{"compound": "SrIrAs", "space_group": "P63/mmc", "method": "GAM", "unit cell volume (Z = 2) [Å³]": 145.2}
{"compound": "Ti11SnO24", "space_group": "P-31m, No. 162", "method": "DFT-r2SCAN", "unit cell volume (36 atoms) [Å³]": 375.5, "volume per atom [Å³]": 10.43}
{"compound": "SiSn", "space_group": "Fm-3m, No. 225", "method": "DFT-PBE", "unit cell volume [Å³]": 181.1, "number of formula units Z": 4, "volume per atom [Å³]": 22.63}
{"compound": "Y3ScC2", "space_group": "R-3m, No. 166", "method": "MS-B86bl", "volume of the unit cell (hexagonal axes) [Å³]": 794.6, "number of formula units Z": 6}
{"compound": "MoNb2N3", "space_group": "P63/mmc", "method": "DFT (LDA)", "cell volume [Å³]": 121.0, "number of formula units Z": 2, "volume per atom [Å³]": 10.08}
{"compound": "NaMg3CrO5", "space_group": "C2/m", "method": "r2SCAN+U", "unit cell volume (Z = 4) [Å³]": 382.8}
{"compound": "NaLaFeTaO6", "space_group": "F-43m, No. 216", "method": "DFT-PBEsol", "remark": "doubtful", "volume of the unit cell (Z = 4) [Å³]": 483.6}
{"compound": "Li3Bi (lithium bismuthide)", "space_group": "P6_3/mmc, No. 194", "method": "DFT-PBEsol", "cell volume [Å³]": 164.2, "number of formula units Z": 2}